Calculated properties

LiPd2As in Fm-3m was studied in DFT (r2SCAN), where its volume of the unit cell equals 227.7 Å³ and its number of atoms in the cell equals 16.
Within DFT (r2SCAN), CsNaMg2Sb2 in No. 99 is found to have a unit cell volume of 208.2 Å³, a number of formula units Z of 1 and a volume per atom of 34.69 Å³.
rorisite (calcium chloride fluoride) in No. 129 was studied in r2SCAN+rVV10, where its unit cell volume equals 100.9 Å³ and its number of formula units Z equals 2.
Within WC, ScTe4 in P4/mcc is found to have a conventional cell volume of 297.8 Å³ and a number of atoms in the cell of 10.
Within DFT (PBEsol), Cu2SiSe3 in No. 36 is found to have a conventional cell volume of 490.0 Å³ and a number of atoms in the cell of 24.
Within PET-OMat-S (machine-learned potential), KFeSe2 in No. 15 is found to have a cell volume (Z = 4) of 446.8 Å³.
Th3Pt4Zn4 in Immm was studied in r2SCAN+rVV10, where its unit-cell volume (22 atoms) equals 432.3 Å³.
Within PET-MAD-S 1.6 (machine-learned potential), beta-gallium(III) oxide in No. 12 is found to have a unit cell volume (20 atoms) of 210.1 Å³ and a volume per atom of 10.50 Å³.
Ta3Nb2P5 in Cm was studied in MACE-MPA-0 (machine-learned potential), where its cell volume V equals 309.7 Å³, its number of atoms in the cell equals 20 and its volume per atom equals 15.48 Å³.
HfTa2Fe in No. 123 was studied in DFT-LDA, where its volume of the conventional unit cell equals 64.57 Å³ and its number of atoms in the cell equals 4.
TaWNi in Ima2 was studied in EAM (force field), where its cell volume (Z = 4) equals 176.8 Å³.
In3Cu5O4 in No. 8 was studied in DFT (PBEsol), where its volume of the unit cell equals 369.8 Å³ and its number of atoms in the cell equals 24.
Within r2SCAN+rVV10, LaBiIn2Se4 in No. 10 is found to have a unit cell volume of 239.2 Å³ and a number of atoms in the cell of 8.
MgBeZnAs2 in No. 156 was studied in r2SCAN+rVV10, where its unit cell volume equals 89.20 Å³ and its number of formula units Z equals 1.
IrNiCu2 in No. 99 was studied in revTPSS, where its unit cell volume (4 atoms) equals 47.38 Å³ and its volume per atom equals 11.85 Å³.
Ti3Ni2Ga in P4/mmm was studied in hybrid DFT (HSE06), where its volume of the conventional unit cell equals 84.80 Å³, its number of formula units Z equals 1 and its volume per atom equals 14.13 Å³.
Within DFT (r2SCAN), PdPt2In4 in No. 166 is found to have a unit-cell volume (hexagonal axes) of 444.1 Å³, a number of formula units Z of 3 and a volume per atom of 21.15 Å³.
BaSrSi3 in No. 38 was studied in DFT (PBEsol), where its unit cell volume equals 504.4 Å³ and its number of atoms in the cell equals 20.
LaBiAl2O6 in No. 123 was studied in DFT (r2SCAN), where its cell volume equals 107.2 Å³, its number of formula units Z equals 1 and its volume per atom equals 10.72 Å³.
Hf2Zr3N5 in No. 139 was studied in DFT-LDA, where its cell volume V equals 228.9 Å³ and its number of formula units Z equals 2.
KGeAs in P3m1 was studied in DFT (PBEsol), where its unit cell volume equals 80.06 Å³, its number of atoms in the cell equals 3 and its volume per atom equals 26.69 Å³.
Within r2SCAN+U, iron(III) oxide in No. 8 is found to have a unit-cell volume of 445.2 Å³, a number of formula units Z of 8 and a volume per atom of 11.13 Å³.
Within r2SCAN+D3(BJ), In5GaSe3S3 in No. 8 is found to have a cell volume V of 652.8 Å³ and a number of formula units Z of 2.
SbVS4 in P3m1 was studied in PBE+D3(BJ), where its volume of the unit cell (Z = 1) equals 119.3 Å³ and its volume per atom equals 19.88 Å³.
Within DFT (r2SCAN), BaSiBO4F in No. 9 is found to have a unit-cell volume of 389.8 Å³, a number of formula units Z of 4 and a volume per atom of 12.18 Å³.
Within DFT (r2SCAN), Mn2RhB2 in No. 65 is found to have a unit-cell volume of 100.1 Å³ and a number of atoms in the cell of 10.
Y3GaTe2 in No. 71 was studied in r2SCAN+rVV10, where its unit-cell volume (Z = 2) equals 336.5 Å³.
ZrNbAl4 in No. 216 was studied in r2SCAN-L, where its volume of the conventional unit cell (24 atoms) equals 395.4 Å³.
ScTaS4 in P2/c was studied in r2SCAN+rVV10, where its cell volume equals 256.0 Å³, its number of atoms in the cell equals 12 and its volume per atom equals 21.33 Å³.
Mn2Fe3Co2 in No. 12 was studied in MEAM (force field), where its volume of the unit cell equals 163.3 Å³ and its number of formula units Z equals 2.
Within DFT (PBEsol), ordered Mg0.5Cd0.5S in No. 115 is found to have a unit-cell volume (4 atoms) of 94.45 Å³.
Within Stillinger-Weber (force field), ordered Cd0.5Zn0.5Te in No. 156 is found to have a conventional cell volume (4 atoms) of 124.1 Å³.